Calculated properties

MnAuAg (I4mm) by MS-PBEl => magnetic moment 4.20 μB/formula unit
hexagonal RhCrGe (P6̄2m) by DFT-r2SCAN => net moment per formula unit 1.3 μB
Na2MnRh2S6 (C2/m) by DFT-r2SCAN => total magnetization 0.00 μB per formula unit
trigonal MnTl₂LiCl₆ (P3̄m1) by r2SCAN+U+rVV10 => magnetic moment per formula unit 4.0 μB
KBa2GdTe4 (I4/mmm) by r2SCAN+rVV10 => magnetic moment 0.00 μB/formula unit
Hf2Ti2N3 (C2/m) by r2SCAN+rVV10 => total spin moment 0.00 μB per formula unit
cubic FeCrSi₂ (Fm3̄m) by DFT-PBEsol (remark: another spin order may be lower) => net moment 1.39 μB/formula unit
cubic NiUSr₂O₆ (Fm3̄m) by TM (remark: another spin order may be lower) => total magnetization 2.00 μB per formula unit
tetragonal CuNiW₂ (I4/mmm) by DFT-r2SCAN => net magnetic moment 0.00 μB/formula unit
tetragonal Sn₄Mn₃PdY₂ (P4̄m2) by AM05 (remark: another spin order may be lower) => net moment 10.88 μB/formula unit
rhombohedral TiZnBi₂O₆ (R3) by r2SCAN+D4 => magnetic moment 0.00 μB/formula unit
monoclinic SiO₄S (P2₁/c) by DFT-r2SCAN => total spin moment 0.00 μB per formula unit